Simulation summary

Formula; Symmetry; Case; Functional; Remark; Result
orthorhombic RhPtGe; Pnma; (010) surface plane; DFT-r2SCAN; -; surface energy γ 1.6 J/m²
trigonal yttrium oxyselenide; P-3m1; -; DFT-r2SCAN; -; "ρ_calc 5.54 g cm⁻³; energy relative to competing phases -86 meV per atom"
orthorhombic YThB4C2; Pmm2; -; DFT-r2SCAN; -; electrical resistivity at 300 K 21 uOhm cm
CaTl2Pb; P4mm; -; DFT-r2SCAN; -; ΔHf -0.3 eV per atom
12R-Ba4CeMn3O12; -; -; r²SCAN linear response, mean field; -; linear-response MFA antiferromagnetic transition temperature T_N 206 K
trigonal Ag2CuAl; P3m1; (11-20) surface plane, 4.2 Å film; DFT-PBE; doubtful: it includes the strain energy of another functional's geometry; surface energy γ 1.1 J/m²
HfZr2Rh3Bi3; Imm2; -; r²SCAN+D4; -; "ρ_calc 11.05 g cm⁻³; energy relative to competing phases -1 meV per atom"
trigonal CaIn4P4; P-3m1; -; DFT-r2SCAN; -; ΔHf -0.6 eV per atom
AlB2-type niobium diboride; P6/mmm; -; r²SCAN+rVV10; -; "ħω_p (largest principal component) 8.92 eV; ħω_p,max − ħω_p,min 0.31 eV"
monoclinic Cd3HgCl5Br3; Cm; atomically thin sheet, 1 layer; MACE-MPA-0+D3(BJ) (machine-learned potential); -; cleaving energy 0.2 J/m²
tetragonal CsCr2OS2; P4/mmm; -; DFT-PBE; -; "largest atom-resolved magnetic moment 2.39 Bohr magnetons; saturation magnetic polarisation Js 0.00 T; spin polarization ratio at the Fermi energy (absolute value) 0.0 %; energy of the lowest non-ferromagnetic order relative to the ferromagnetic state -189 meV per magnetic atom"
trigonal ScAlGaN3; P3m1; -; DFT-PBEsol; -; Debye temperature (elastic) 811.0 K
orthorhombic TiVO4; Cmmm; -; DFT-PBEsol; -; "average DOS within approximately ±0.2 eV of the Fermi level 0.461 states/eV per atom; spin polarization near the Fermi level 97.39 %; largest local magnetic moment (spin contribution) 0.735 Bohr magnetons"
YInCl2; R3m; sheet, 1 layer; PBE+D3(BJ); -; cleaving energy 0.3 J/m²
tetragonal ordered In0.5Al0.5P; P-4m2; -; DFT-PBEsol; -; directionally averaged hole effective mass (harmonic mean) 0.249 m0
trigonal Ba2(IO3)(OH)3; P31m; -; r²SCAN+rVV10; -; average volume per atom 14 Å³ per atom